DFT results

hybrid DFT (HSE06) gives Tl₄PbO₃ (P3m1, no. 156) a calculated direct band gap of 1.17 eV and a ρ of 9.45 g/cm^3.

DFT-PBEsol gives ScInN₂ (P3m1, no. 156) a calculated smallest direct gap of 1.440 eV.